Calculated properties

We ran BEEF-vdW on V2PdSi2 (P4/mbm) and found that its unit-cell volume is 135.9 Å³ and its number of atoms in the cell is 10.

We ran PET-OMat-S (machine-learned potential) on AlAsCa2Cd2 (P-6, hexagonal) and found that its unit-cell volume is 437.7 Å³ and its number of atoms in the cell is 18.